First-principles data

Compound  Space group  Method  Mean distance from S to its nearest neighbour [Å]
Po3Se4S2  P1, no. 1  r2SCAN+D3(BJ)  2.257